Simulation summary

With HSE, we obtain for carbon incorporated on the oxygen sublattice (C_O) in Zn2Te3O8 in C2/c (site 8f at 0.24 0.52 0.46) (remark: further charges may be stable) an ε(4+/2+) − Ev of 1.81 eV, an Ec − ε(4+/2+) of 2.94 eV, an ε(2+/0) − Ev of 2.65 eV, an Ec − ε(2+/0) of 2.10 eV, an ε(0/2-) − Ev of 2.65 eV and an Ec − ε(0/2-) of 2.10 eV.
With r²SCAN, we obtain for a dilute Sn solute in FeAl6 in Cmcm (remark: it replaces Al; with a chemical potential of 0.0 eV for the replaced atom) an E_sol relative to the pure solute element of 1.26 eV.
Calculations on LaSc5Mg4 in P4/mmm with r²SCAN yield a number of electrons in occupied 5d states per La atom of 2.8, an occupied La 5d band center relative to the Fermi level of -1.03 eV, a number of electrons in occupied 4f states per La atom of 0.1, an occupied La 4f band center relative to the Fermi level of -0.61 eV, a number of electrons in occupied 3d states per Sc atom of 2.0 and an occupied Sc 3d band center relative to the Fermi level of -0.88 eV.
With HSE06 + spin-orbit coupling, we obtain for electrons in Na2BO2(OH) in Pnma a Seebeck coefficient (1e+18 cm⁻³ doping, 600 K) of -500 μV/K, a Seebeck coefficient (1e+19 cm⁻³ doping, 600 K) of -304 μV/K and a Seebeck coefficient (1e+20 cm⁻³ doping, 600 K) of -129 μV/K.